DFT results

tetragonal Cd<sub>2</sub>Zn<sub>2</sub>SSe<sub>3</sub> (space group P-42<sub>1</sub>m) by GGA-PBEsol → conventional cell volume 387.1 Å³, number of atoms in the cell 16, volume per atom 24.19 Å³
trigonal TaPtS<sub>2</sub>Te<sub>2</sub> (space group P3m1) by rev-vdW-DF2 → unit cell volume (6 atoms) 137.0 Å³, volume per atom 22.83 Å³
tetragonal Ti<sub>2</sub>Na<sub>2</sub>Sb<sub>2</sub>O (space group I4/mmm) by revPBE+D3 → unit cell volume (Z = 2) 268.8 Å³
rhombohedral silver bromide (AgBr<sub>3</sub>) (space group R-3m) by GFN1-xTB (tight binding) → volume of the conventional unit cell (hexagonal axes) 377.9 Å³, number of formula units Z 3, volume per atom 31.49 Å³